crystal	symmetry	method	result
SrNi2Al3	Cmcm	r2SCAN	ρλ along the worst axis 23.9 ×10⁻¹⁶ Ω m²
Sm2Cr2Fe15	#166	r2SCAN	ρλ along the worst axis 24.6 ×10⁻¹⁶ Ω m²; spin polarisation of the current 27 %